First-principles data

Formula  Space group  Theory  Volume of the unit cell [Å³]  Number of formula units Z
SnGe2Si  I-42d  r²SCAN  394.7  4